First-principles data

Calculations on Mo$_4$AlSe$_8$ in F$\bar{4}$3m, No. 216 with PET-OMat-S (machine-learned potential) yield a conventional cell volume of 1081 Å³, a number of formula units Z of 4 and a volume per atom of 20.79 Å³. With SevenNet-l3i5 (machine-learned potential), we obtain for ZrTa4C5 in R-3m a conventional cell volume (hexagonal axes, Z = 3) of 348.0 Å³. Calculations on ZnGa4As4S in R3m with r²SCAN yield a conventional cell volume (hexagonal axes, Z = 3) of 665.9 Å³. With PET-OMat-S+D3(BJ) (machine-learned potential), we obtain for HfTi$_2$VO$_8$ in Cm, No. 8 a conventional cell volume of 304.6 Å³ and a number of formula units Z of 2. Calculations on CsTiOSe in Pmm2, No. 25 with GGA-PBE yield a conventional cell volume of 110.2 Å³ and a number of formula units Z of 1. With rev-vdW-DF2, we obtain for Ba$_3$Sr$_3$Pb$_2$SbGe$_3$ in C2, No. 5 a conventional cell volume (24 atoms) of 862.4 Å³. Calculations on ZnHgSSe in Pmm2 with revPBE yield a conventional cell volume of 103.4 Å³ and a number of formula units Z of 1. With r²SCAN, we obtain for YFe$_4$Zn$_8$ in I4/mmm, No. 139 a conventional cell volume of 380.4 Å³ and a number of formula units Z of 2. With r²SCAN, we obtain for RhPO$_4$ in Pnma, No. 62 a conventional cell volume of 259.0 Å³ and a number of formula units Z of 4. With GGA-PBEsol, we obtain for AlBiO$_3$ in C2/m, No. 12 a conventional cell volume of 241.5 Å³ and a number of formula units Z of 4. Calculations on Zn2CrGe2 in Imm2 with GGA-PBEsol yield a conventional cell volume of 161.1 Å³ and a number of formula units Z of 2. With r²SCAN, we obtain for La$_2$ZrTiSb$_2$ in P$\bar{4}$m2, No. 115 a conventional cell volume (6 atoms) of 164.5 Å³ and a volume per atom of 27.41 Å³. Calculations on GaBi in P6$_3$/mmc, No. 194 with GGA-PBEsol yield a conventional cell volume (Z = 2) of 102.7 Å³. With r2SCAN+rVV10, we obtain for K$_3$ScBr$_6$ in C2/c, No. 15 a conventional cell volume (40 atoms) of 1352 Å³. Calculations on zircon-type ScVO$_4$ in I4$_1$/amd, No. 141 with r²SCAN yield a conventional cell volume (24 atoms) of 281.3 Å³ and a volume per atom of 11.72 Å³. With r²SCAN, we obtain for CuZnIn in F$\bar{4}$3m, No. 216 a conventional cell volume (12 atoms) of 215.7 Å³. Calculations on Cs2LaBiS4 in P2/m with PET-OMat-S (machine-learned potential) yield a conventional cell volume of 257.1 Å³ and a number of atoms in the cell of 8. Calculations on KCrSe$_2$ in R$\bar{3}$m, No. 166 with PET-OMat-S (machine-learned potential) yield a conventional cell volume (hexagonal axes, 12 atoms) of 287.6 Å³. Calculations on Cr$_8$Pt in I4/mmm, No. 139 with r²SCAN yield a conventional cell volume of 214.0 Å³ and a number of formula units Z of 2. Calculations on TaNb$_2$B$_6$ in R$\bar{3}$m, No. 166 with PET-OMAD-S (machine-learned potential) yield a conventional cell volume (hexagonal axes, Z = 3) of 245.2 Å³ and a volume per atom of 9.082 Å³. Calculations on LuPt$_3$B in P4mm, No. 99 with HSE06 yield a conventional cell volume (Z = 1) of 77.33 Å³. With GGA-PBE, we obtain for DyNiGa in Pnma, No. 62 a conventional cell volume of 215.2 Å³ and a number of atoms in the cell of 12. With r²SCAN, we obtain for Li$_5$AuO$_4$ in C2/m, No. 12 a conventional cell volume (Z = 2) of 202.6 Å³. With r²SCAN, we obtain for GaAl$_4$N$_2$As$_3$ in R3m, No. 160 a conventional cell volume (hexagonal axes) of 524.3 Å³ and a number of atoms in the cell of 30. Calculations on Ru$_2$GeSi in P2$_1$, No. 4 with GGA-PBEsol yield a conventional cell volume of 108.0 Å³ and a number of formula units Z of 2. Calculations on TiNbN in P4/nmm, No. 129 with GGA-PBEsol yield a conventional cell volume of 74.86 Å³, a number of atoms in the cell of 6 and a volume per atom of 12.48 Å³. Calculations on GeTiO$_3$ in P4mm, No. 99 with AM05 yield a conventional cell volume of 63.06 Å³, a number of formula units Z of 1 and a volume per atom of 12.61 Å³. Calculations on LiF$_2$ in P$\bar{1}$, No. 2 with SevenNet-l3i5 (machine-learned potential) yield a conventional cell volume of 69.32 Å³ and a number of formula units Z of 2. With r²SCAN, we obtain for Mn$_2$Al in I4/mmm, No. 139 a conventional cell volume of 81.06 Å³ and a number of formula units Z of 2. With LDA, we obtain for Cd5S3SeTe in Imm2 a conventional cell volume of 533.8 Å³, a number of formula units Z of 2 and a volume per atom of 26.69 Å³. With GGA-PBEsol, we obtain for YLuNi$_2$Sb$_2$ in P$\bar{4}$m2, No. 115 a conventional cell volume (Z = 1) of 120.6 Å³. Calculations on Fe$_4$Co$_5$ in I4/mmm, No. 139 with r²SCAN yield a conventional cell volume of 204.5 Å³ and a number of atoms in the cell of 18.